Task: estimate the r²SCAN result for NiSr2SbO6 (space group I4/m).
Answer: magnetic moment per formula unit 1.0 μB

Task: estimate the r²SCAN+rVV10 result for TlNaF2 (space group C2/c).
Answer: magnetic moment per formula unit 0.00 μB

Q: What does r²SCAN+rVV10 give for WLuN2 (space group Pnma)?
A: The magnetic moment per formula unit is 0.00 μB.

Task: estimate the HSE06+D3(BJ) result for WVS3Se (space group P3m1) (remark: another spin order may be lower).
Answer: magnetic moment per formula unit 0.98 μB

Q: What does HSE06+D3 give for NaGeN (space group P63mc)?
A: The magnetic moment per formula unit is 0.00 μB.

Task: estimate the GGA-PBEsol result for VAsBr (space group Cmmm).
Answer: magnetic moment per formula unit 0.00 μB

Task: estimate the HSEsol result for MnS2 (space group Pnnm).
Answer: magnetic moment per formula unit 0.00 μB

Q: What does r²SCAN give for UAl4 (space group Imma)?
A: The magnetic moment per formula unit is 0.00 μB.